Computed values

With r2SCAN with hybrid band edges, we obtain for a-Si₂Y₂O₇ on top of 4H-SiC (remark: a learned potential made the glass) a valence band offset ΔEv (positive if lower in Si₂Y₂O₇) of 2.73 eV.
Calculations on crystalline V₃MoN₄ on a-HfO₂, with 4.5 interfacial O atoms per nm² with r2SCAN with HSE06 band edges (remark: a learned potential made the glass; doubtful) yield a ΦBp of 2.832 eV.
With r2SCAN with HSE06 band edges, we obtain for crystalline Ta₃Hf on a-Al₂O₃, with 4.5 interfacial O atoms per nm² (remark: a learned potential made the glass; doubtful) a ΦBp of 4.464 eV.
Calculations on a-Al₀.₉Er₀.₁O₁.₅ on top of GaN with r2SCAN with hybrid band edges (remark: a learned potential made the glass; 4f levels left out) yield a valence band offset ΔEv (positive if lower in Al₀.₉Er₀.₁O₁.₅) of 1.456 eV.
With r2SCAN with HSE06 band edges, we obtain for Co₃V on a-Al₂O₃ (remark: a learned potential made the glass; doubtful) a ΦBp of 4.096 eV.
Calculations on crystalline Nb on a-ZrO₂ with r2SCAN with HSE06 band edges (remark: a learned potential made the glass; doubtful) yield a ΦBp of 4.106 eV.
Calculations on a Pt(100) contact to Bi₂Se₃ monolayer with r2SCAN+rVV10 with HSE06 band edges (remark: the sheet didn't stay whole; this method failed a lab check: a barrier's change between two contacts, against spectra) yield a ΦBp of 1.39 eV.
Calculations on Ta₃Ag on a-SiO₂ with r2SCAN with HSE06 band edges (remark: a learned potential made the glass; doubtful) yield a ΦBp of 5.35 eV.
With r2SCAN+rVV10 with HSE06 band edges, we obtain for trigonal Ta₂C(01-11) on orthorhombic BiCuS₂(001) (remark: this method failed a lab check: a barrier's change between two metals on one substrate) a ΦBp of 0.93 eV.
With r2SCAN+rVV10 with HSE06 band edges, we obtain for a Cr(110) contact to Bi₂Se₃ monolayer (remark: the sheet didn't stay whole; this method failed a lab check: a barrier's change between two contacts, against spectra) a ΦBp of 1.516 eV.
Calculations on V₃Ru on a-Al₂O₃ with r2SCAN with HSE06 band edges (remark: a learned potential made the glass; doubtful) yield a ΦBp of 4.424 eV.
With r2SCAN with HSE06 band edges, we obtain for Tc₃Ir on a-HfO₂ (remark: a learned potential made the glass; doubtful) a ΦBp of 3.71 eV.
With r2SCAN with HSE06 band edges, we obtain for crystalline Zr on amorphous Al2O3 with 4.5 O/nm² between them (remark: a learned potential made the glass; doubtful) a ΦBp of 4.68 eV.
Calculations on a-Sc₂O₃ on top of GaN with r2SCAN with hybrid band edges (remark: a learned potential made the glass) yield a valence band offset ΔEv (positive if lower in Sc₂O₃) of 1.07 eV. In experiments on the interface of GaN with Sc2O3, the valence band offset is 0.4 eV (GaN's edge is the higher, plasma-enhanced MBE film, XPS).
With r2SCAN with HSE06 band edges, we obtain for CaPb on a-Al₂O₃ (remark: a learned potential made the glass; doubtful) a ΦBp of 5.01 eV.
With r2SCAN+rVV10 with HSE06 band edges, we obtain for cubic Nb(100) on monoclinic BiVO₄(010) (remark: this method failed a lab check: a barrier's change between two metals on one substrate) a ΦBp of 2.50 eV.
With r2SCAN with hybrid band edges, we obtain for a-Si₀.₉Y₀.₁O₁.₆₇N₀.₁₉ on top of GaN (remark: a learned potential made the glass) a valence band offset ΔEv (positive if lower in Si₀.₉Y₀.₁O₁.₆₇N₀.₁₉) of 1.128 eV.